DFT results

Within PET-OMAD-S (machine-learned potential), tetragonal V₃B₂ (space group P4/mbm, No. 127) is found to have a volume of the unit cell of 96.16 Å³ and a number of formula units Z of 2.
orthorhombic Mg₃HgS₄ (space group Cmmm, No. 65) was studied in SevenNet-l3i5 (machine-learned potential), where its unit cell volume equals 306.4 Å³ and its number of formula units Z equals 2.
tetragonal Pd₂CuIn (space group I4/mmm, No. 139) was studied in SevenNet-0 (machine-learned potential), where its volume of the unit cell equals 125.4 Å³, its number of atoms in the cell equals 8 and its volume per atom equals 15.68 Å³.
monoclinic Fr₂K₄Fe₂O₅ (space group C2/m, No. 12) was studied in r2SCAN+U, where its unit cell volume equals 562.4 Å³ and its number of formula units Z equals 2.